{"compound": "RbC10", "space_group": "Im-3", "method": "r²SCAN", "heat of formation [eV atom⁻¹]": 0.2}